Computed values

## tetragonal Ta2PbLi2O7 (I4/mmm, No. 139)
r²SCAN results
occupation n_2p per O atom: 5.0
occupied O 2p band center relative to the valence band maximum: -2.41 eV

## orthorhombic MoV14Ta (Cmmm, No. 65)
r²SCAN results
occupation n_5d per Ta atom: 4.2
mean energy of the filled tantalum 5d states measured from the Fermi level: -1.96 eV
occupation n_3d per V atom: 4.0
mean energy of the filled vanadium 3d states measured from the Fermi level: -1.42 eV
occupation n_4d per Mo atom: 5.5
mean energy of the filled molybdenum 4d states measured from the Fermi level: -2.17 eV